WC run on monoclinic BaSF (C2/m) finished: volume of the conventional unit cell (Z = 4) = 265.8 Å³, volume per atom = 22.15 Å³
PET-OMat-S (machine-learned potential) run on Pb3Mg5S8 (P3m1) finished: volume of the conventional unit cell (16 atoms) = 436.1 Å³
r2SCAN meta-GGA run on tetragonal Al2BP3 (I-4m2) finished: volume of the conventional unit cell (12 atoms) = 208.5 Å³
r2SCAN meta-GGA run on MgAg2GeTe4 (I-42m) finished: volume of the conventional unit cell = 512.1 Å³, number of atoms in the cell = 16
r2SCAN meta-GGA run on hexagonal TaNb4N5 (P-6m2) finished: volume of the conventional unit cell = 108.4 Å³, number of atoms in the cell = 10
MACE-MPA-0 (machine-learned potential) run on cubic CoFe (Pm-3m) finished: volume of the conventional unit cell = 23.32 Å³, number of formula units Z = 1
r2SCAN meta-GGA run on hexagonal barium disilicide (BaSi2) (P6/mmm) finished: volume of the conventional unit cell (3 atoms) = 75.54 Å³
MACE-MPA-0 (machine-learned potential) run on monoclinic Cu2CdGeSTe3 (Cm) finished: volume of the conventional unit cell = 436.4 Å³, number of formula units Z = 2
r2SCAN meta-GGA run on orthorhombic MgAs2 (Pna2_1) finished: volume of the conventional unit cell = 322.8 Å³, number of formula units Z = 4, volume per atom = 26.90 Å³
PET-OMat-S (machine-learned potential) run on orthorhombic SnSi2Ge3 (C222_1) finished: volume of the conventional unit cell = 582.1 Å³, number of formula units Z = 4, volume per atom = 24.25 Å³
r2SCAN meta-GGA run on orthorhombic Na2AgP (Cmcm) finished: volume of the conventional unit cell (16 atoms) = 344.2 Å³
r2SCAN meta-GGA run on hexagonal Sc3Pd2CuAl3 (P-62m) finished: volume of the conventional unit cell = 153.8 Å³, number of atoms in the cell = 9
r2SCAN+rVV10 run on tetragonal NbPTe3Se (P4/nmm) finished: volume of the conventional unit cell = 304.3 Å³, number of atoms in the cell = 12
r2SCAN meta-GGA run on trigonal YSc3Al2N6 (P-3m1) finished: volume of the conventional unit cell = 130.8 Å³, number of formula units Z = 1
TPSS run on CsAlBiH (P3m1) finished: volume of the conventional unit cell (Z = 1) = 123.6 Å³
HSE06 hybrid DFT run on rhombohedral LuCuO2 (R-3m) finished: volume of the conventional unit cell (hexagonal axes, 12 atoms) = 176.0 Å³